Computed values

PET-OMat-S (machine-learned potential) gives Sc7InN8 [Cmmm] a frequency of the lowest Γ-point optical mode (negative values denote imaginary frequencies) of 144.8 cm-1, a κ_l,avg (300 K) of 13.33 W m⁻¹ K⁻¹ and an isotopically pure lattice thermal conductivity κ_pure at 300 K, averaged over x, y and z of 13.34 W m⁻¹ K⁻¹.
hybrid DFT (HSE06) predicts that SiGe [P3m1] (at 1.5 GPa) has a frequency of the lowest Γ-point optical mode (negative values denote imaginary frequencies) of 61.55 cm-1.
MACE-MPA-0 (machine-learned potential) gives Pb₃Zn₂S₃Te₂ [R3m] a frequency of the lowest Γ-point optical mode (negative values denote imaginary frequencies) of -38.85 cm-1.
PET-MAD-S 1.6+D3(BJ) (machine-learned potential) predicts that BiSbTe2S [P2/m] has a frequency of the lowest Γ-point optical mode (negative values denote imaginary frequencies) of 39.35 cm-1.
PET-OMAD-S (machine-learned potential) predicts that SrCd₂Al₃ [P6/mmm] has a frequency of the lowest Γ-point optical mode (negative values denote imaginary frequencies) of 70.33 cm-1.
DFT (PBEsol) gives HfSi2O6 [Cm] a frequency of the lowest Γ-point optical mode (negative values denote imaginary frequencies) of 152.7 cm-1, an average high-frequency dielectric constant of 4.035 and a long-wavelength refractive index n_∞ averaged over polarisation directions of 2.009.
DFT (PBEsol) gives CaAu₄Sb₂ [R3̄m] a frequency of the lowest Γ-point optical mode (negative values denote imaginary frequencies) of -33.00 cm-1.
PET-OMat-S (machine-learned potential) gives Ta5Cu [Cmmm] a frequency of the lowest Γ-point optical mode (negative values denote imaginary frequencies) of 75.14 cm-1.
PET-OMAD-S (machine-learned potential) gives CrB-type NbB [Cmcm] (+3% shear strain between [001] and [010]) a frequency of the lowest Γ-point optical mode (negative values denote imaginary frequencies) of 200.6 cm-1.
HISS predicts that Y₂IrSi [Amm2] has a frequency of the lowest Γ-point optical mode (negative values denote imaginary frequencies) of 92.56 cm-1.
DFT (PBEsol) predicts that NaBa₂AgBr₆ [R3] has a frequency of the lowest Γ-point optical mode (negative values denote imaginary frequencies) of 41.74 cm-1, an average high-frequency dielectric constant of 3.485, a long-wavelength refractive index n_∞ averaged over polarisation directions of 1.867 and a signed birefringence (n_ε − n_ω) of -0.024.
DFT (r2SCAN) predicts that K₂AcLuSe₄ [P2/m] has a frequency of the lowest Γ-point optical mode (negative values denote imaginary frequencies) of 54.74 cm-1, an average high-frequency dielectric constant of 4.765 and a long-wavelength refractive index n_∞ averaged over polarisation directions of 2.183.